At the PBEsol level, LaZn4Pd (space group F-43m) shows a conventional cell volume (24 atoms) of 410.0 Å³.
At the r2SCAN+D3(BJ)-ATM level, YSc5Al4 (space group P4/mmm) shows a conventional cell volume (Z = 1) of 208.7 Å³ and a volume per atom of 20.87 Å³.
At the r2SCAN level, LaY6LuSi8 (space group Cm) shows a conventional cell volume (32 atoms) of 709.1 Å³.
According to vdW-DF3-opt2, YNiC2 (space group Amm2) has a conventional cell volume (Z = 2) of 96.08 Å³ and a volume per atom of 12.01 Å³.
At the WC level, Cu2HgSiSe4 (space group I-42m) shows a conventional cell volume of 356.3 Å³ and a number of formula units Z of 2.
According to r2SCAN+rVV10, K3Pm3ThSe8 (space group R-3m) has a conventional cell volume (hexagonal axes, Z = 3) of 1446 Å³.
At the SevenNet-l3i5 (machine-learned potential) level, V2CGe (space group P63/mmc) shows a conventional cell volume (8 atoms) of 95.64 Å³.
At the r2SCAN+SOC level, Ir6Cd3Al2Ga (space group Cmmm) shows a conventional cell volume of 361.1 Å³ and a number of formula units Z of 2.
According to r2SCAN+rVV10, ZnUO4 (space group Imma) has a conventional cell volume of 292.6 Å³ and a number of formula units Z of 4.
According to r2SCAN, Cu4MnTe4 (space group C2/m) has a conventional cell volume (18 atoms) of 403.6 Å³ and a volume per atom of 22.42 Å³.
At the r2SCAN level, Sc3Mn2IrSnGe2 (space group Amm2) shows a conventional cell volume (18 atoms) of 326.4 Å³.
According to PBEsol, Ba2PdO3 (space group Immm) has a conventional cell volume of 203.7 Å³, a number of atoms in the cell of 12 and a volume per atom of 16.97 Å³.
According to r2SCAN+rVV10, GeNb4Se8 (space group P63mc) has a conventional cell volume of 610.2 Å³ and a number of formula units Z of 2.
According to PET-OMAD-S (machine-learned potential), SrTiSb2 (space group R-3m) has a conventional cell volume (hexagonal axes) of 327.2 Å³, a number of atoms in the cell of 12 and a volume per atom of 27.27 Å³.
According to MACE-MPA-0 (machine-learned potential), CoNiAu2Sn8 (space group Pmmm) has a conventional cell volume (Z = 1) of 280.2 Å³ and a volume per atom of 23.35 Å³.
At the PBEsol level, MgHg2SSe2 (space group Cmc21) shows a conventional cell volume (Z = 4) of 638.7 Å³.
At the r2SCANh level, Pd2P4S11O (space group P2) shows a conventional cell volume of 387.2 Å³ and a number of atoms in the cell of 18.
According to r2SCAN, SrMgAg2 (space group Pnma) has a conventional cell volume (16 atoms) of 407.7 Å³.
At the PBEsol level, AuSnAs (space group P3m1) shows a conventional cell volume of 64.23 Å³ and a number of atoms in the cell of 3.
At the MS0 level, Ca2OsO6 (space group P-3) shows a conventional cell volume (Z = 1) of 107.1 Å³.
According to r2SCAN, Sr2Ir3Zn14 (space group R-3m) has a conventional cell volume (hexagonal axes, 57 atoms) of 939.4 Å³.
At the LDA level, NaAgAl2Se4 (space group I-4) shows a conventional cell volume (16 atoms) of 390.2 Å³.
According to r2SCAN, LiZrIrSi (space group F-43m) has a conventional cell volume of 236.4 Å³ and a number of atoms in the cell of 16.
According to PBE, Cs2AuBiI6 (space group P4/mmm) has a conventional cell volume (10 atoms) of 468.7 Å³.
According to PBEsol, BaMg2PbSb (space group Pmm2) has a conventional cell volume (10 atoms) of 295.3 Å³.
According to r2SCAN+rVV10, wurtzite-stannite Cu2HgGeS4 has a conventional cell volume of 313.9 Å³ and a number of formula units Z of 2.
According to r2SCAN, YScZrO5 (space group P-1) has a conventional cell volume of 401.6 Å³ and a number of atoms in the cell of 32.
At the r2SCAN level, GaO (space group Immm) shows a conventional cell volume (8 atoms) of 107.7 Å³ and a volume per atom of 13.47 Å³.
According to HSE06, Ba2TlSbO6 (space group I4/m) has a conventional cell volume (20 atoms) of 295.5 Å³.
At the PET-OMAD-S (machine-learned potential) level, Ru2Pt (space group P63/mmc) shows a conventional cell volume of 83.28 Å³ and a number of atoms in the cell of 6.
According to r2SCAN, BaHfAsPO8 (space group Cm) has a conventional cell volume of 367.1 Å³ and a number of formula units Z of 2.
At the PET-OMAD-S+D3(BJ) (machine-learned potential) level, In3GaSe3S (space group P3m1) shows a conventional cell volume of 203.2 Å³, a number of formula units Z of 1 and a volume per atom of 25.40 Å³.